hybrid DFT (HSE06) gives CoF2 (P42/mnm) a net magnetic moment of 0.00 μB per atom.
r2SCAN+rVV10 gives La4GeAsSe2(001) (P2/m) (terminated by a half-occupied layer of AsSe over 2 La) a surface energy of 1.43 J/m².